1. barium chromium chloride (Ba2CrCl6) in P2_1/c: r2SCAN+U+rVV10 mean Bader charge (Ba) 1.62 e, mean Bader charge (Cr) 1.37 e, mean Bader charge (Cl) -0.77 e
2. Ca2PdCu3Ga4 in P-4m2: r2SCAN meta-GGA width of hyperbolic range 0.00 eV, mean interband ε2 from 800 to 2500 nm 43
3. lithium cadmium germanide (Li2CdGe) in Fm-3m: r2SCAN meta-GGA interband ε2 (3 eV) 10, interband ε2 (5 eV) 4.4
4. Ba-Sr-Rh-Pt compound Ba6Sr2RhPt in Fm-3m: r2SCAN meta-GGA formation energy -0.3 eV/atom
5. Ag-Zn compound AgZn in Cmmm: r2SCAN meta-GGA reflectance (450 nm) 65 %, reflectance (550 nm) 63 %, reflectance (633 nm) 74 %, reflectance (650 nm) 77 %
6. Ag-Cu compound Ag9Cu in C2/m, +1% [001] uniaxial strain: PET-OMat-S (machine-learned potential) energy relative to the unstrained cell 0.236 meV/atom, uniaxial stress, positive in tension 0.433 GPa
7. Mg2Si2AsP3 in C2, vacancy on the arsenic sublattice: r2SCAN with HSE06 band edges transition level above valence band (+3/+2) 0.28 eV, transition level below conduction band (+3/+2) 1.65 eV, transition level above valence band (+2/+1) 0.34 eV, transition level below conduction band (+2/+1) 1.59 eV, transition level above valence band (+1/0) 0.91 eV, transition level below conduction band (+1/0) 1.03 eV
8. C14H20Se4 in P21/c: r2SCAN+rVV10 distance to the next valence band 0.00 eV